When amorphous Si55Ta39Y6 oxide is calculated with HSE06 hybrid DFT (remark: a learned potential made the glass), the calculated gap with tail states is 5.167 eV. We ran r2SCAN meta-GGA on amorphous Si82La11Mg7 oxynitride with 26% N (remark: a learned potential made the glass) and found that its calculated gap with tail states is 3.633 eV. When amorphous Al56Mg25Si11Ti8 oxide is calculated with r2SCAN meta-GGA (remark: a learned potential made the glass), the calculated gap with tail states is 3.098 eV.